* DyPtAs in P6₃/mmc, No. 194: r2SCAN meta-GGA ε′(633 nm) 4.3, imaginary dielectric function ε2(633 nm) 14
* C₂₈H₃₂O₄S₂ in P1̄, No. 2: r2SCAN+rVV10 mh* (∥ a) 0.51 m_0, effective mass of holes at 3° to the ac-plane normal 7.8 m_0
* HgZn₄SSe₄ in R3m, No. 160, ε_biax = +1% in the (101̄0) plane: DFT (PBEsol) lowest zone-center optical phonon frequency (negative if imaginary) 22.46 1/cm
* K5Pr4Si4O16F in I-4, at 600 K: r2SCAN meta-GGA phonon thermal conductivity in the a direction inside one 100 nm grain 1.1 W/(m K), grain-interior phonon thermal conductivity parallel to b at 100 nm grain size 1.1 W/(m K), lattice thermal conductivity κL of an individual 100 nm crystallite along the c axis 1.4 W/(m K)
* NiPdGe2 in Pmn21: r2SCAN meta-GGA ε′(633 nm) 3.0, imaginary dielectric function ε2(633 nm) 25
* β-aluminum titanate in Cmcm, No. 63: r2SCAN, Reuss's bound at 300 K r2SCAN Reuss-averaged bulk modulus at 300 K 190.9 GPa
* α-potassium yttrium tungstate, calculated at 600 K: r2SCAN meta-GGA wavenumber below which vibrational modes carry 50% of the heat current 58 1/cm, wavenumber below which vibrational modes carry 90% of the heat current 430 1/cm
* Ag₃SnCl₈ in C222, No. 21: r2SCAN+rVV10 N(EF) with SOC 0.42 per eV per atom
* Mg₂CdO₃ in P3̄m1, No. 164, F_{O}, Wyckoff position 1b at (0, 0, 0.5), most favourable chemical potential limit for the defect: r2SCAN with HSE06 band edges (remark: further charges may be stable) formation energy in the +1 charge state with the Fermi level at the valence band maximum -2.11 eV, formation energy in the 0 charge state with the Fermi level at the valence band maximum 1.51 eV
* Rh₂Si in Pnma, No. 62: r2SCAN meta-GGA reflectance at 450 nm 50 %, reflectance at 550 nm 56 %, reflectance at 633 nm 58 %, reflectance at 650 nm 59 %
* Mg2TeSe in I-42d, electrons: r2SCAN + spin-orbit coupling thermopower at 900 K for a doping level of 1e+18 cm⁻³ -492 uV/K, thermopower at 900 K for a doping level of 1e+19 cm⁻³ -305 uV/K, thermopower at 900 K for a doping level of 1e+20 cm⁻³ -174 uV/K
* Pa₂NpO₆ in P3̄m1, No. 164: r2SCAN+U ε′(633 nm) 3.6, imaginary dielectric function ε2(633 nm) 1.8
* silver tetrachloroaurate in C2/c, No. 15, conduction electrons: r2SCAN + spin-orbit coupling (remark: The undoped crystal's own electrons and holes change the coefficient by 10 μV/K or more up to 10¹⁸ per cm³ at 600 K and up to 10¹⁹ at 900 K, and the second set's often at heavier doping and lower temperature too. Those values hang on the gap, and on giving electrons and holes the same relaxation time. r2SCAN usually makes a gap too narrow. HSE06 gives these bands a gap of 1.83 eV) thermopower at 600 K for a doping level of 1e+18 cm⁻³ -606 uV/K, thermopower at 600 K for a doping level of 1e+19 cm⁻³ -428 uV/K, thermopower at 600 K for a doping level of 1e+20 cm⁻³ -236 uV/K, thermopower at 600 K for a doping level of 1e+21 cm⁻³ -77 uV/K
* Ru4Ta5O18 in P42/mnm, neutral O vacancy: r2SCAN meta-GGA total magnetic moment change ΔM upon vacancy formation 0.00 μB
* AgZnF3 in Pm-3m: r2SCAN meta-GGA vibrational frequency with the highest IR intensity 158 1/cm, absolute infrared intensity of the most intense band 427 km/mol, sum of IR intensities 1059 km/mol, maximum polar-mode LO frequency ωLO 528 1/cm
* Ca(XeF2)4(AsF6)2 in P21: r2SCAN + spin-orbit coupling valence-band spin splitting 18 meV, valence-band linear Rashba/Dresselhaus spin-splitting coefficient 0.09 eV Å, magnitude of the conduction-band spin splitting 0.00 meV
* Fe₄NiPt₅ in P4/mmm, No. 123: r2SCAN meta-GGA interband ε2 averaged over 800–2500 nm 25
* Na₆CeO₅ in I4mm, No. 107: r2SCAN meta-GGA rms atomic displacement of sodium per Cartesian direction at 0 K 0.065 angstrom, rms atomic displacement of cerium per Cartesian direction at 0 K 0.033 angstrom, rms atomic displacement of oxygen per Cartesian direction at 0 K 0.065 angstrom
* CaRhGe₂ in Immm, No. 71: r2SCAN meta-GGA reflectance at 450 nm 43 %, reflectance at 550 nm 47 %, reflectance at 633 nm 50 %, reflectance at 650 nm 51 %
* Li₃DySe₃ in R3̄, No. 148: HSE06 hybrid DFT (remark: 4f levels left out) computed direct gap Eg^dir 3.81 eV
* CsSmW₂O₈ in P3̄m1, No. 164: r2SCAN shifted to the HSE06 gap refractive index n (λ → ∞) 1.70, high-frequency dielectric constant 2.89, n at 589 nm 1.73, birefringence in the long-wavelength limit 0.038, optical birefringence at 589 nm 0.040, constringence 39
* La3NiIn11 in P4/mmm: r2SCAN meta-GGA In 5s orbital occupancy per atom 1.1, EF-referenced center of mass of the occupied In 5s partial DOS -5.32 eV, In 5p orbital occupancy per atom 1.8, EF-referenced center of mass of the occupied In 5p partial DOS -2.75 eV
* Y₂Ni₂Pt in Immm, No. 71: r2SCAN meta-GGA N(EF) with SOC 0.82 per eV per atom, cohesive energy with SOC 5.17 eV/atom
* SrCu₂Te₂ in I4/mmm, No. 139, +2.4% axial strain along [100] at fixed cross-section: HSE06 hybrid DFT computed minimum direct band gap 1.206 eV, ΔE vs. the undeformed cell 4.189 meV/atom, uniaxial tensile stress (negative in compression) 2.213 GPa